Computed values

r2SCAN gives Ti5Mo3 (Pmm2) a stiffness coefficient c44 of 18.4 GPa, a stiffness coefficient c55 of 3.3 GPa and a stiffness coefficient c66 of 26.9 GPa.